Simulation summary

C2SbV (space group P63mc) was studied in PET-MAD-S 1.6 (machine-learned potential), where its volume of the conventional unit cell (8 atoms) equals 111.2 Å³ and its volume per atom equals 13.90 Å³.
Within r²SCAN, NbO4Sn (space group Cm) is found to have a volume of the conventional unit cell of 317.5 Å³ and a number of atoms in the cell of 24.
Within r²SCAN+U+rVV10, Cl5FeOZn2 (space group Pmm2) is found to have a volume of the conventional unit cell of 400.0 Å³ and a number of formula units Z of 2.
TiPdNi2Ge2 (space group P4mm) was studied in HSE, where its volume of the conventional unit cell equals 83.27 Å³ and its number of formula units Z equals 1.
SSe8 (space group C2) was studied in r²SCAN+rVV10, where its volume of the conventional unit cell (Z = 2) equals 479.0 Å³ and its volume per atom equals 26.61 Å³.
RbHfAsS (space group Pmmn) was studied in r²SCAN, where its volume of the conventional unit cell (Z = 2) equals 245.3 Å³ and its volume per atom equals 30.66 Å³.
Within PET-OMAD-S (machine-learned potential), Ir7Ru (space group P-6m2) is found to have a volume of the conventional unit cell (8 atoms) of 111.5 Å³.
Within PET-OMat-S (machine-learned potential), CdPb3Se5Zn (space group Cm) is found to have a volume of the conventional unit cell of 547.3 Å³, a number of formula units Z of 2 and a volume per atom of 27.37 Å³.